First-principles data

We ran LDA on MgMoSe<sub>4</sub> in P2/c and found that its unit cell volume (12 atoms) is 265.7 Å³.

When Pt<sub>5</sub>Al in P4/mmm is calculated with PET-OMAD-S (machine-learned potential), the unit cell volume (Z = 1) is 88.16 Å³.

We ran PBE on InAlO3 in C2/m and found that its volume of the conventional unit cell (Z = 4) is 244.3 Å³ and its volume per atom is 12.21 Å³.

When HfTa2W3 in P-3m1 is calculated with r²SCAN+SOC, the unit cell volume (6 atoms) is 103.4 Å³.

We ran PBE+U on Na2MnP2O8 in P4bm and found that its cell volume V (Z = 2) is 342.7 Å³.

We ran HSE06 on Rb2KTlI4 in P2/m and found that its unit cell volume is 386.9 Å³ and its number of formula units Z is 1.

When delta-Pd<sub>2</sub>Al<sub>3</sub> is calculated with AM05, the unit cell volume (5 atoms) is 78.74 Å³.

We ran PBEsol on AgIn<sub>3</sub>P<sub>2</sub>Se<sub>2</sub> in P-4m2 and found that its conventional cell volume is 210.8 Å³ and its number of atoms in the cell is 8.

We ran r²SCAN+rVV10 on MnRu<sub>2</sub>Se<sub>5</sub> in R3m and found that its volume of the conventional unit cell (hexagonal axes, 24 atoms) is 508.6 Å³.

When MnFePd<sub>3</sub>Ni<sub>3</sub> in P-4m2 is calculated with PBEsol, the unit cell volume is 100.1 Å³ and the number of atoms in the cell is 8.

We ran PBE on D023 hafnium trialuminide and found that its volume of the conventional unit cell (Z = 4) is 275.0 Å³.

We ran PBE on Dy<sub>2</sub>GeTe in R-3m and found that its unit cell volume (hexagonal axes, Z = 3) is 331.0 Å³.

We ran r2SCAN on YNi<sub>6</sub>Ge<sub>4</sub> in R-3m and found that its unit cell volume (hexagonal axes, Z = 3) is 437.9 Å³ and its volume per atom is 13.27 Å³.

When Zn<sub>3</sub>Ni<sub>36</sub>RhO<sub>40</sub> in P-1 is calculated with r²SCANh, the cell volume V (Z = 1) is 728.8 Å³.

When Ag2Si in R-3m is calculated with PBEsol, the cell volume V (hexagonal axes, 18 atoms) is 301.7 Å³ and the volume per atom is 16.76 Å³.

We ran r²SCANh on SrSnAs<sub>2</sub> in Fdd2 and found that its volume of the unit cell (32 atoms) is 956.8 Å³.

We ran PBE0 on Sr<sub>24</sub>Ca<sub>7</sub>PbO<sub>32</sub> in R3m and found that its unit-cell volume (hexagonal axes, 192 atoms) is 3162 Å³.

We ran r²SCAN+D3(BJ) on SnCl4 in I-42m and found that its cell volume V is 306.4 Å³ and its number of formula units Z is 2.

We ran LDA on Si2CGe in R3m and found that its cell volume V (hexagonal axes, 12 atoms) is 173.9 Å³.

When Au2AgZn in P4/mmm is calculated with SOGGA, the unit cell volume is 63.23 Å³ and the number of formula units Z is 1.

We ran r2SCAN on TlHClF in Ima2 and found that its cell volume V (16 atoms) is 335.2 Å³.

We ran LDA on TaNO in C2/m and found that its cell volume V (24 atoms) is 314.7 Å³ and its volume per atom is 13.11 Å³.

We ran PBE on GeCO<sub>4</sub> in F-43m and found that its conventional cell volume is 366.0 Å³, its number of formula units Z is 4 and its volume per atom is 15.25 Å³.

We ran r2SCAN on Sr3SeTe2 in P-3m1 and found that its conventional cell volume (Z = 1) is 211.9 Å³.

We ran PBE on Sn<sub>3</sub>Si in P3m1 and found that its conventional cell volume is 130.4 Å³ and its number of formula units Z is 1.

We ran LDA on NbMo5 in Cmmm and found that its unit cell volume (12 atoms) is 185.4 Å³.

When Ru<sub>3</sub>Pt in Pm-3m is calculated with MACE-MPA-0 (machine-learned potential), the volume of the unit cell is 56.86 Å³ and the number of atoms in the cell is 4.

We ran HSE06 on lead zirconate (PbZrO<sub>3</sub>) in R-3c and found that its unit-cell volume (hexagonal axes, Z = 6) is 422.1 Å³.

When TiCoCuNi in F-43m is calculated with PET-OMat-S (machine-learned potential), the volume of the unit cell is 194.9 Å³, the number of formula units Z is 4 and the volume per atom is 12.18 Å³.

We ran vdW-DF3-opt2 on tungsten oxytetrafluoride (WOF<sub>4</sub>) in P-1 and found that its unit cell volume is 344.4 Å³ and its number of atoms in the cell is 24.

We ran PET-OMAD-S (machine-learned potential) on Ta<sub>2</sub>SiC in P4/mmm and found that its unit cell volume is 55.18 Å³ and its number of formula units Z is 1.

When CuAgIn2Te4 in Pm is calculated with r2SCAN, the volume of the unit cell (Z = 1) is 256.8 Å³.